Computed values

At the GGA-PBEsol level, orthorhombic FePSe (#71) (in the TiPSe lattice) shows a mean NN distance of 2.477 angstrom and an average distance from the Fe site to its 9 nearest neighbors of 2.567 angstrom.

At the GGA-PBEsol level, a (110) film of intermetallic PtAuGa₂ (≈9-Å-thick layer with the outermost Ga substituted by Al, indices in the ordered crystal's lattice basis) shows a mean NN distance of 2.482 angstrom, a thickness between the outermost atoms of 7.560 angstrom and a distance from a substituted site to the nearest host atom in the film of 2.431 angstrom.